{"compound": "HfSiC₂", "space_group": "P3m1", "method": "PBEsol", "unit cell volume [Å³]": 51.82, "number of atoms in the cell": 4, "volume per atom [Å³]": 12.95}
{"compound": "SbBa₃", "space_group": "Fm3̄m", "method": "SCAN", "volume of the unit cell [Å³]": 665.8, "number of formula units Z": 4}
{"compound": "MnGe₄Te₅", "space_group": "P3m1", "method": "r²SCAN", "unit-cell volume [Å³]": 599.2, "number of formula units Z": 2}
{"compound": "BaTaO₃", "space_group": "Pm3̄m", "method": "r²SCAN", "cell volume V [Å³]": 68.70, "number of atoms in the cell": 5}
{"compound": "Ti₃VC₂Sb₂", "space_group": "P3m1", "method": "r2SCAN+D3(BJ)+SOC", "volume of the unit cell (Z = 1) [Å³]": 114.2}
{"compound": "Ge₂N₂O", "space_group": "Cmc2₁", "method": "LDA", "conventional cell volume (Z = 4) [Å³]": 265.7, "volume per atom [Å³]": 13.28}
{"compound": "InN", "space_group": "F-43m", "method": "SevenNet-0 (machine-learned potential)", "unit cell volume [Å³]": 129.5, "number of formula units Z": 4, "volume per atom [Å³]": 16.18}
{"compound": "GaAlNSb", "space_group": "R3m", "method": "LDA", "cell volume (hexagonal axes, Z = 3) [Å³]": 212.2}
{"compound": "MgCa4O5", "space_group": "I4/m", "method": "HSE06", "unit-cell volume [Å³]": 259.1, "number of formula units Z": 2}
{"compound": "In₄Br₇", "space_group": "R3̄m", "method": "LDA", "conventional cell volume (hexagonal axes, 66 atoms) [Å³]": 2120, "volume per atom [Å³]": 32.12}
{"compound": "BaPS₃", "space_group": "P2₁/c", "method": "PBE", "unit-cell volume (20 atoms) [Å³]": 541.4}
{"compound": "Ga4AsN3", "space_group": "P-43m", "method": "MACE-MPA-0 (machine-learned potential)", "conventional cell volume (8 atoms) [Å³]": 114.2}